DFT results

HSE06 gives Al on the As site (Al_{As}) (site 2 of 2) in La6GeAs3S2 in P-1 (1 in 9) a density of states within about 0.4 eV of the Fermi level of 0.262 states/eV per atom.

r2SCAN+U gives huntite-type lanthanum iron borate (at 300 K) a frequency below which heat is carried in 100 nm grains (50%) of 92 cm-1 and a frequency below which heat is carried in 100 nm grains (90%) of 227 cm-1.

r2SCAN+rVV10 predicts that Y6SnAs2Se3 in C2/m has a mean Bader charge (Y) of 1.75 e, a mean Bader charge (Sn) of -1.95 e, a mean Bader charge (As) of -1.96 e and a mean Bader charge (Se) of -1.54 e.

r2SCAN+rVV10 gives Cu3(TeO3)2I2 in C2/m a mean electron effective mass of 1.50 m_e.

TASK gives MgHg2S3 in Cm (Cm order) a median energy of the optical transitions of 5.764 eV.

r2SCAN with HSE06 band edges predicts that Mg on the Y site (Mg_{Y}) in YWN3 in C2/c (site 4e at 0 0.09 0.25) (remark: further charges may be stable) has a unpaired electrons (charge +1) of 0.00, a unpaired electrons (charge 0) of 1 and a unpaired electrons (charge -1) of 0.00.

r2SCAN gives DyIr2Si2 in I4/mmm a reflectance (450 nm) of 44 %, a reflectance (550 nm) of 46 %, a reflectance (633 nm) of 51 % and a reflectance (650 nm) of 52 %.

r2SCAN+rVV10 gives Si3As2Se3 in P2/c a net magnetic moment of 0.00 μB/atom.